DFT results

Crystal & Symmetry & Functional & Cell volume per atom [Å³/atom] \\
\hline
AlGa2GePt4 & No. 31 & OFR2 & 16.0 \\